Computed values

According to r2SCAN0, LiB3O5 in P1 has a unit cell volume of 71.10 Å³ and a number of formula units Z of 1.